Calculated properties

Crystal	Symmetry	Functional	Result
TiCr3Ni12	P4/mmm	r²SCAN	E above hull 26 meV atom⁻¹; cohesive energy Ec 4.53 eV/atom; density of states at the Fermi level 0.83 per eV per atom; bare Sommerfeld coefficient 31.4 mJ/(mol K²); ρ 8.50 g/cc
D019 Mg3Sn	-	r2SCAN, harmonic, at constant volume	harmonic phonon specific heat Cph at 298 K using the r2SCAN functional 94.4 J/(mol K)
Ti5Rh6Ga	Immm	r²SCAN	E above hull 20 meV atom⁻¹; cohesive energy Ec 5.75 eV/atom; density of states at the Fermi level 0.66 per eV per atom; bare Sommerfeld coefficient 18.6 mJ/(mol K²); ρ 8.84 g/cc
Mg3Si2	P4_32_12	r²SCAN	E above hull 175 meV atom⁻¹; cohesive energy Ec 2.90 eV/atom; density of states at the Fermi level 0.26 per eV per atom; bare Sommerfeld coefficient 3.05 mJ/(mol K²); ρ 2.29 g/cc